Simulation summary

With WC, we obtain for Y2BiO2 [No. 139] a D(E) averaged from about 0.2 eV below to about 0.2 eV above EF of 0.121 states/eV per atom.